First-principles data

With r²SCAN+rVV10 with HSE06 band edges, we obtain for Ni on Sn's site in Cd2Sn2SbP3 [C2] a no. of unpaired electrons for defect charge 0 of 2 and a no. of unpaired electrons for defect charge -1 of 3.

With r²SCAN+rVV10 with HSE06 band edges, we obtain for antisite Se on the Cd sublattice in monoclinic Cd₃Se₂S [Cc] (4a position with (x, y, z) = (0.0, 0.24, 0.51)) (remark: further charges may be stable) a no. of unpaired electrons for defect charge +2 of 0.00, a no. of unpaired electrons for defect charge +1 of 1 and a no. of unpaired electrons for defect charge 0 of 0.00.

Calculations on antisite Te on the Mo sublattice in hexagonal MoTe₂ with r²SCAN+rVV10 with HSE06 band edges yield a no. of unpaired electrons for defect charge +1 of 1, a no. of unpaired electrons for defect charge 0 of 0.00 and a no. of unpaired electrons for defect charge -1 of 1.

Calculations on an O self-interstitial in monoclinic Al₂SrO₄ [P2₁] with r²SCAN with HSE06 band edges yield a no. of unpaired electrons for defect charge +1 of 1, a no. of unpaired electrons for defect charge 0 of 0.00, a no. of unpaired electrons for defect charge -1 of 1 and a no. of unpaired electrons for defect charge -2 of 0.00.

Calculations on a Si-for-P substitution in tetragonal BaGe₂P₂ [P4₂mc] with r²SCAN with HSE06 band edges yield a no. of unpaired electrons for defect charge 0 of 1 and a no. of unpaired electrons for defect charge -1 of 0.00.

Calculations on a Te-for-Br substitution in orthorhombic Nb₄CsBr₁₁ [Pmma] (Wyckoff 4j, x = 0.09, y = 0.5, z = 0.22) with r²SCAN+rVV10 with HSE06 band edges yield a no. of unpaired electrons for defect charge +1 of 0.00 and a no. of unpaired electrons for defect charge 0 of 1.

Calculations on antisite Si on the S sublattice in monoclinic Cu₂SiS₃ (4a position with (x, y, z) = (0.39, 0.08, 0.14)) with r²SCAN with HSE06 band edges (remark: further charges may be stable) yield a no. of unpaired electrons for defect charge -1 of 1 and a no. of unpaired electrons for defect charge -2 of 0.00.

With r²SCAN+rVV10 with HSE06 band edges, we obtain for a vanadium-for-Sn substitution in orthorhombic SnBaS₃ [Pnma] a no. of unpaired electrons for defect charge +1 of 0.00, a no. of unpaired electrons for defect charge 0 of 1 and a no. of unpaired electrons for defect charge -1 of 2.

Calculations on Ni on Ge's site in Ge4Te3Se [R3m] (site 9b at 0.16 0.84 0.33) with r²SCAN+rVV10 with HSE06 band edges yield a no. of unpaired electrons for defect charge 0 of 2 and a no. of unpaired electrons for defect charge -2 of 0.00.

With r²SCAN+rVV10 with HSE06 band edges, we obtain for Mn on In's site in Bi3InSn2Se8 [C2/m] (remark: further charges may be stable) a no. of unpaired electrons for defect charge 0 of 4 and a no. of unpaired electrons for defect charge -1 of 5.

With r²SCAN+rVV10 with HSE06 band edges, we obtain for antisite Cu on the Zn sublattice in tetragonal SnZnCuAgSe₄ [I-4] a no. of unpaired electrons for defect charge 0 of 1 and a no. of unpaired electrons for defect charge -1 of 0.00.

With r²SCAN with HSE06 band edges, we obtain for Y vacancy in LaY7O12 [C2/c] (site 4e at 0 0.72 0.25) (remark: further charges may be stable) a no. of unpaired electrons for defect charge +3 of 0.00, a no. of unpaired electrons for defect charge +2 of 1, a no. of unpaired electrons for defect charge +1 of 0.00, a no. of unpaired electrons for defect charge 0 of 1, a no. of unpaired electrons for defect charge -2 of 1 and a no. of unpaired electrons for defect charge -3 of 0.00.